First-principles data

A15 SnTa<sub>3</sub>
functional: DFT-HSE06
unit cell volume (8 atoms): 148.1 Å³

TaPdGeSi (space group Pmn21)
functional: PET-MAD-S 1.6 (machine-learned potential)
unit cell volume: 129.2 Å³
number of atoms in the cell: 8
volume per atom: 16.15 Å³

AuOsSc<sub>2</sub> (space group P4/mmm)
functional: DFT-HSE06
unit cell volume (4 atoms): 71.65 Å³

RuLaSr<sub>2</sub>O<sub>6</sub> (space group R-3)
functional: optB88-vdW
unit cell volume (hexagonal axes): 450.9 Å³
number of atoms in the cell: 30
volume per atom: 15.03 Å³

InAsO<sub>4</sub> (indium arsenate) (space group I4<sub>1</sub>/amd)
functional: r2SCAN+rVV10
unit cell volume (Z = 4): 287.0 Å³

Ti2As3S (space group P4mm)
functional: DFT-r2SCAN
unit cell volume: 100.5 Å³
number of formula units Z: 1

InTa<sub>4</sub>C<sub>2</sub>S (space group P-6m2)
functional: DFT-r2SCAN
unit cell volume: 116.6 Å³
number of formula units Z: 1
volume per atom: 14.58 Å³

PdZrSb<sub>2</sub> (space group P4/nmm)
functional: DFT-r2SCAN
unit cell volume (Z = 2): 169.9 Å³

CsSnCl2Br (space group P4/mmm)
functional: SCAN
unit cell volume (5 atoms): 180.4 Å³

LuMg (space group Pm-3m)
functional: DFT (LDA)
unit cell volume (2 atoms): 47.26 Å³
volume per atom: 23.63 Å³

WZn<sub>2</sub>MgN<sub>4</sub> (space group I-42m)
functional: WC
unit cell volume (16 atoms): 199.7 Å³
volume per atom: 12.48 Å³

W<sub>12</sub>Al<sub>2</sub>Nb (space group I4/m)
functional: DFT-HSE06
unit cell volume (30 atoms): 473.7 Å³

FeCrP<sub>2</sub> (space group P-3m1)
functional: DFT-PBEsol
unit cell volume (Z = 1): 47.52 Å³

HoRbO<sub>2</sub> (space group R-3m)
functional: DFT-r2SCAN
unit cell volume (hexagonal axes, Z = 3): 202.1 Å³

Cu<sub>4</sub>PtTi (space group F-43m)
functional: DFT-HSE06
unit cell volume (Z = 4): 307.9 Å³

Rh<sub>3</sub>SrSb<sub>2</sub> (space group C2/m)
functional: DFT-r2SCAN
unit cell volume: 726.8 Å³
number of formula units Z: 6
volume per atom: 20.19 Å³

Bi<sub>3</sub>Ba<sub>4</sub>LiO<sub>12</sub> (space group Im-3m)
functional: DFT-PBEsol
unit cell volume: 608.0 Å³
number of formula units Z: 2

Zn<sub>3</sub>PbTe<sub>4</sub> (space group P-43m)
functional: AM05+U
unit cell volume: 258.7 Å³
number of atoms in the cell: 8

NaAuSe2 (space group P21/c)
functional: DFT-r2SCAN
unit cell volume: 387.2 Å³
number of atoms in the cell: 16

InHf<sub>2</sub>N (space group P6<sub>3</sub>/mmc)
functional: optB88-vdW
unit cell volume: 135.0 Å³
number of formula units Z: 2

YBrCl2 (space group P1)
functional: r2SCAN+D3(BJ)
unit cell volume: 256.0 Å³
number of atoms in the cell: 8

AgBi3 (space group P3m1)
functional: r2SCAN+rVV10
unit cell volume (Z = 20): 2472 Å³
volume per atom: 30.90 Å³

WPt2Ag (space group P4/mmm)
functional: DFT-r2SCAN
unit cell volume (Z = 1): 63.04 Å³

GeSiCSn (space group Pmm2)
functional: PET-OMAD-S (machine-learned potential)
unit cell volume: 72.53 Å³
number of formula units Z: 1

PaC (space group Fm-3m)
functional: r2SCAN+rVV10
unit cell volume (8 atoms): 130.5 Å³

Hg<sub>2</sub>BeSTe<sub>2</sub> (space group P3m1)
functional: DFT-r2SCAN
unit cell volume: 169.2 Å³
number of formula units Z: 1
volume per atom: 28.21 Å³

BeB2C2 (space group Pmmn)
functional: DFT-r2SCAN
unit cell volume (Z = 4): 155.6 Å³

CrGe2 (space group P4/mmm)
functional: DFT-r2SCAN
unit cell volume: 46.95 Å³
number of atoms in the cell: 3

GaBe<sub>2</sub>CuTe<sub>4</sub> (space group I-42m)
functional: DFT-r2SCAN
unit cell volume: 398.9 Å³
number of atoms in the cell: 16

In (indium) (space group Cmce)
functional: PET-OMat-S (machine-learned potential)
unit cell volume: 242.4 Å³
number of atoms in the cell: 8
volume per atom: 30.30 Å³

L12 TiPd3 (space group Pm-3m)
functional: DFT-HSE06
unit cell volume (4 atoms): 58.67 Å³

Li2N3Br (space group P4/mbm)
functional: mBEEF
unit cell volume: 178.0 Å³
number of atoms in the cell: 12
volume per atom: 14.83 Å³